DFT results

Mo₃Zn₅Al₄ in I4/mmm was studied in r²SCAN, where its compression modulus equals 152 GPa.
Within r²SCAN, K2Nb2Si3O12 in P-6 is found to have a ΔEf of -2.8 eV per atom.
Within r²SCAN, Ra₂PbF₆ in Fmm2 is found to have a volume per atom of 21 Å^3/atom.
Within an independent-particle absorption spectrum (r2SCAN, shifted to HSE06's gap), K2Mg2BiSb in P4/nmm (gap: HSE06, wavelength: 589, thickness: 500) is found to have a calculated optical absorption edge minus bandgap of 0.14 eV, a spread of the absorption onset energy E_onset between polarisations of 0.58 eV, a linear absorption coefficient at a wavelength of 589 nm of 5.01 per μm, a maximum theoretical power conversion efficiency (PCE) of a solar absorber layer 500 nm thick of 28.7 %, an index of refraction n for 589 nm light of 3.40 and a birefringence value (Δn) at λ = 589 nm of 0.007.
Within a calculation of effective masses (r2SCAN on HSE06's structure, without spin-orbit coupling), barium zincate in P3₁21 is found to have a direction-averaged hole mass of 4.60 m0, an electron density-of-states effective mass of 0.39 m0, a m*e along the lightest axis of 0.37 m0, an electron effective mass in the heaviest direction of 0.42 m0, an energy separation to the next conduction band at the CBM of 1.69 eV and a hole DOS mass of 5.61 m0.
indium phosphide (-2.25% uniaxial strain parallel to [001]) was studied in revPBE, where its electron effective mass equals 0.03 m0. Experimentally, unstrained InP (F-43m) has an electron mass of 0.077 m_e (conductivity).
Within r²SCAN, BaAlBO₄ in R3 is found to have a volume per atom of 14 Å^3/atom.
CuCoMnO₄ in Imma was studied in r2SCAN+U, where its density equals 5.88 g cm⁻³, its formation energy ΔEcp relative to the most competing phases equals 39 meV/atom and its electronic density of states at the Fermi level N(EF) equals 0.04 per eV per atom.
Within r2SCAN+U, Li₂MnGeO₄ in Pmn2₁ is found to have a calculated E_gap of 3.0 eV.
Within r2SCAN+rVV10, Cs₂PdAs₂ in Cmcm is found to have a density of 5.23 g cm⁻³, a formation energy ΔEcp relative to the most competing phases of -74 meV/atom and a cohesive energy Ec of 3.08 eV per atom.
Ba2PtTiO6 in Fm-3m was studied in HSE, where its calculated minimum direct energy gap equals 2.54 eV and its density equals 8.03 g cm⁻³.
Fr2TeI4Br2 in I4/mmm was studied in r2SCAN+rVV10, where its volume per atom equals 42 Å^3/atom.